V2CSb (R-3m, no. 166) / r2SCAN / principal EFG component V_zz at the V site 0.30 ×10²¹ V/m² / EFG asymmetry (V) 0.00 / magnitude of C_Q(V) 0.375 MHz / highest V NQR frequency 0.080 MHz / principal EFG component V_zz at the C site 0.19 ×10²¹ V/m² / EFG asymmetry (C) 0.00
Y3IrCu2Al3 (P-62m, no. 189) / r2SCAN / principal EFG component V_zz at the Al site -2.03 ×10²¹ V/m² / EFG asymmetry (Al) 0.86 / magnitude of C_Q(Al) 7.20 MHz / highest Al NQR frequency 1.95 MHz